First-principles data

monoclinic Sc₅Mn [C2/m, #12]
functional: DFT (r2SCAN)
number of electrons outside the atoms per formula unit: 0.32